Computed values

crystal	space group	functional	remark	result
hexagonal MnLuO3	#185	r2SCAN+U	-	unit-cell volume (Z = 6) 358.8 Å³
orthorhombic ordered In0.5Ga0.5As	#38	GGA-PBE	-	unit cell volume 849.7 Å³; number of atoms in the cell 32; volume per atom 26.55 Å³
orthorhombic HfFeRbF7	#38	r²SCAN	-	conventional cell volume 293.0 Å³; number of atoms in the cell 20
SnI2	Pmmn	optB86b-vdW	-	volume of the unit cell (6 atoms) 247.0 Å³
hexagonal Cu2PN2Br	#187	SevenNet-l3i5 (machine-learned potential)	doubtful: it relaxed to a cell whose proportions differ from the given one's by over 8%	volume of the conventional unit cell 70.35 Å³; number of atoms in the cell 6; volume per atom 11.73 Å³
hexagonal NbPbSe2	#194	r²SCAN	-	unit cell volume (8 atoms) 197.5 Å³; volume per atom 24.69 Å³
Y2Au2Te	Amm2	r²SCAN	-	unit-cell volume 267.3 Å³; number of formula units Z 2; volume per atom 26.73 Å³
trigonal NiPt4Si5	#156	GGA-PBE	-	volume of the conventional unit cell 160.1 Å³; number of formula units Z 1; volume per atom 16.01 Å³